Calculated properties

At the DFT-r2SCAN level, Zr2Rh2Au (P4/mbm) shows a CIE L* of 74, a redness (a*) of 2, a CIELAB b* of -2 and a chroma in the CIE L*a*b* colour space of 3.
According to DFT-r2SCAN, Ti4MnBe3 (P4/mmm) has an electric field gradient (EFG) Vzz at manganese nuclei of 2.82 ×10²¹ V/m², a Mn quadrupolar asymmetry parameter ηQ of 0.00, a Mn quadrupolar coupling constant CQ (absolute value) of 22.5 MHz and a highest NQR transition frequency for Mn of 6.76 MHz.
At the DFT-r2SCAN level, Al4B6O15 (R3) shows a calculated density of 2.80 g/cm³, an energy above the lowest-energy combination of other phases of -7 meV atom⁻¹ and a cohesion energy of 6.65 eV/atom.
According to DFT-r2SCAN, Ca2Ni3ZnP4 (P-4m2) has a Zn quadrupolar coupling constant CQ (absolute value) of 0.556 MHz and a highest NQR transition frequency for Zn of 0.167 MHz.
At the DFT-r2SCAN level, VMn11Ga2Al2 (R-3m) shows a 4p orbital population per Ga atom (occupied states) of 3.1, a barycentre of the filled part of the Ga 4p band referenced to the Fermi energy of -3.36 eV, a 3p orbital population per Al atom (occupied states) of 3.1 and a barycentre of the filled part of the Al 3p band referenced to the Fermi energy of -3.33 eV.
According to DFT-r2SCAN, HfO2 (Pmn21) has an E_hull of 41 meV atom⁻¹, a cohesion energy of 7.78 eV/atom, a calculated density of 10.45 g/cm³ and a SOC-corrected formation energy of -3.755 eV/atom. Measurements on HfO2 (monoclinic, P21/c) find a cohesive energy of 7.6959 eV per atom (0 K). Measurements on HfO2 (phase not stated) find a formation enthalpy of -273.6 kcal/mol (298.15 K, combustion calorimetry). Measurements on HfO2 (tetragonal, P42/nmc) find a density of 10 g/cm³ (high-temperature form).
According to DFT-r2SCAN, TiW2N3 (P63mc) (on the lattice of TiNb2N3) has a density of electronic states g(E) within roughly 0.4 eV on either side of the Fermi level of 0.501 states/eV per atom.
At the DFT-r2SCAN level, Fe4Ga (I4/m) shows a Bader volume averaged over Fe sites of 12.0 Å^3 and a Bader volume averaged over Ga sites of 13.1 Å^3.
At the r2SCAN + spin-orbit coupling level, p-type carriers in CaNbO2N (Pmc21) shows a thermopower S with 1e+18 carriers/cm³ at 300 K of 620 μV K⁻¹, a thermopower S with 1e+19 carriers/cm³ at 300 K of 422 μV K⁻¹, a thermopower S with 1e+20 carriers/cm³ at 300 K of 231 μV K⁻¹ and a thermopower S with 1e+21 carriers/cm³ at 300 K of 73 μV K⁻¹.
According to DFT-r2SCAN, AgMgVO4 (I-4) has a hole effective mass in the ab plane of 10 m0 and a c-axis hole mass mh,c of 6.0 m0.
At the DFT-r2SCAN level, Mn2FeB2 (P4/mbm) shows a net magnetization of 1.31 μ_B/atom.
According to DFT-r2SCAN, La5In4 (C2/m) has a minimum In–In interatomic distance of 2.96 Å and a dNN(La–In) of 3.32 Å.
At the MS1 level, BaScCuTe2Se (Cmc21) shows a theoretical band gap of 0.59 eV.
According to DFT-PBEsol, CdHgZn2S4 (R3m) has a formation enthalpy of -0.59 eV/atom.
At the r2SCAN+D3(BJ) level, V4SSe6Te (Cm) shows a calculated density of 5.592 g/cm³, a mean NN distance of 2.470 Å, a unit cell dimension a of 26.35 Å, a b-axis lattice constant of 3.339 Å, a c-axis lattice parameter of 5.786 Å and a β angle of the conventional unit cell of 102.4 °.
At the DFT-HSE06 level, Ni2TeSe6 (P-31m) shows a density of electronic states g(E) within roughly 0.4 eV on either side of the Fermi level of 0.419 states/eV per atom.